Computed values

* trigonal Pb₃Mg₃(TeO₆)(PO₄)₂ [P321]: r2SCANh unit cell volume 318.8 Å³, number of atoms in the cell 23
* monoclinic Cd₃Zn₄SSe₆ [Cm]: PET-MAD-S 1.6 (machine-learned potential) unit cell volume 690.5 Å³, number of formula units Z 2
* monoclinic Tl₂SnPbS₃ [Cm]: PET-MAD-S 1.6 (machine-learned potential) unit cell volume (14 atoms) 396.2 Å³
* rhombohedral manganese(II) oxide [R3m]: PET-OMat-S (machine-learned potential) (remark: doubtful: it relaxed to a cell whose proportions differ from the given one's by over 8%) unit cell volume (hexagonal axes) 85.60 Å³, number of atoms in the cell 6, volume per atom 14.27 Å³
* monoclinic Sn₂GeSi₇C₂ [Cm]: PET-OMat-S (machine-learned potential) unit cell volume 450.3 Å³, number of formula units Z 2
* orthorhombic CaMgC₃ [Pmn2₁]: Hartree-Fock unit cell volume 155.1 Å³, number of formula units Z 2, volume per atom 15.51 Å³
* cubic Cs₂Ca₂W₃O₁₂ [P2₁3]: DFT-r2SCAN unit cell volume (76 atoms) 1553 Å³
* orthorhombic ScSCl [Pmmn]: r2SCAN+rVV10 unit cell volume (6 atoms) 137.9 Å³